Simulation summary

[r²SCAN] CdAl4P4Se (space group R3m), at 300 K: median vg of heat-carrying phonons along the direction of lowest κ = 2.4 km s⁻¹, median lifetime of heat-carrying phonons along the direction of lowest thermal conductivity = 60 ps
[r²SCANh] Bi2MoO6 (space group Aea2): theoretical direct gap Eg,dir = 2.924 eV
[EAM (force field)] intermetallic PdPt5Ag2 (space group Immm, No. 71), +1.6% uniaxial strain along [001] (remark: without LO-TO splitting): maximum zone-center phonon frequency (no LO-TO splitting) = 220 cm⁻¹
[r²SCAN] ZnS (space group R3m): Zn–S nearest-neighbor distance = 2.33 Å
[r²SCAN] intermetallic TiFe5 (space group Cmmm, No. 65): elastic shear modulus = 51 GPa
[r²SCAN with HSE06's shift] non-crystalline Hf0.59Ge0.22Ta0.19O2.1 (remark: a learned potential made the glass): theoretical Tauc gap = 5.049 eV, refractive index at 633 nm = 2.025
[r²SCAN] Zr4AuZnC2 (space group P-6m2): density of states at the Fermi level = 0.61 per eV per atom
[r²SCAN+rVV10 with HSE06 band edges] ordered Mg0.25Cd0.5Zn0.25Te (space group I-4, No. 82), Mg_Zn, in the growth that favours it most: formation energy (charge 0, Fermi level at VBM) = -0.02 eV